Compound & Space group & Functional & Result \\
\hline
Tm2Ti2O5Te2 & I4/mmm & r2SCAN+rVV10 & unit cell volume (Z = 2) 385.0 Å³ \\
Ti2Ir & I4/mmm & PBE & unit cell volume 92.70 Å³; number of atoms in the cell 6 \\
TiSiO4 & Cmmm & PET-OMat-S (machine-learned potential) & unit cell volume 112.3 Å³; number of formula units Z 2 \\
Cr3BO6 & Pnma & r2SCAN+U & unit cell volume (40 atoms) 368.0 Å³ \\
Co$_3$Al & Pm$\bar{3}$m, #221 & EAM (force field) & unit cell volume 49.64 Å³; number of atoms in the cell 4 \\
Fe$_5$Cu$_3$ & I4/mmm, #139 & EAM (force field) & unit cell volume 191.4 Å³; number of formula units Z 2 \\
BiW2Se3SBr2Cl & C2 & HSEsol & unit cell volume (Z = 4) 1047 Å³; volume per atom 26.17 Å³ \\
La$_{12}$NbSb$_3$O$_{28}$ & C2/m, #12 & r2SCANh & unit cell volume 1315 Å³; number of atoms in the cell 88; volume per atom 14.94 Å³ \\
Y$_3$Ni$_8$Zn & R3m, #160 & r2SCAN & unit cell volume (hexagonal axes, Z = 3) 513.4 Å³; volume per atom 14.26 Å³ \\
Hf$_2$SnS$_2$Se$_4$ & P3m1, #156 & HSE06+D3(BJ) & unit cell volume (Z = 1) 208.0 Å³; volume per atom 23.11 Å³ \\
LaCuTe$_2$ & Pnma, #62 & r2SCAN+rVV10 & unit cell volume 500.3 Å³; number of atoms in the cell 16 \\
La2Ni3PtSi4 & P-4m2 & r2SCAN+rVV10 & unit cell volume 163.8 Å³; number of atoms in the cell 10 \\